We ran r2SCAN+rVV10 on monoclinic ZrS$_3$ (space group P2$_1$/m) and found that its magnetic moment per formula unit is 0.00 μB.

When orthorhombic LiFeSO$_4$ (space group Cmcm) is calculated with r2SCAN, the magnetic moment per formula unit is 0.00 μB.

When monoclinic NpTi$_2$O$_6$ (space group C2/m) is calculated with r2SCAN, the magnetic moment per formula unit is 0.00 μB.

When rhombohedral Mn$_3$Pt$_5$SnSb (space group R$\bar{3}$m) is calculated with PBE (remark: another spin order may be lower), the magnetic moment per formula unit is 12.83 μB.